[r2SCAN] La5Ru3Al2 [I213]: (1/ρ)(dρ/dT) at 300 K = 0.34 % per K, resistivity ρ at T = 77 K = 42 uOhm cm, resistivity of a 8 nm nanowire along the most favorable of the three axes at 300 K = 230 uOhm cm, current-weighted MFP at 300 K = 1.7 nm, Drude scattering time τ at 300 K = 5.6 fs, Wiedemann–Franz estimate of κe at T = 300 K = 3.7 W/(m·K)
[r2SCAN] Ho3Rh9Sn3Si2 [P-62m]: (1/ρ)(dρ/dT) at 300 K = 0.35 % per K, resistivity ρ at T = 77 K = 7.1 uOhm cm, resistivity of a 8 nm nanowire along the most favorable of the three axes at 300 K = 27 uOhm cm, current-weighted MFP at 300 K = 17 nm, Drude scattering time τ at 300 K = 24 fs, Wiedemann–Franz estimate of κe at T = 300 K = 20 W/(m·K)